Q: What does r²SCAN give for RhAgZn2 (P4/mmm)?
A: The L* is 81, the CIE a* is -2, the CIE b* is 8 and the colour coordinate C* (CIELAB) is 8.